Simulation summary

Crystal & Space group & Functional & Lowest optical phonon at the zone centre (negative if imaginary) [cm⁻¹] \\
\hline
ScCu4Al & F-43m & vdW-DF-C09 & 92.96 \\